Computed values

Ni3 Si4 in C2/m, #12
functional: GAM
atomic volume: 12 A^3/atom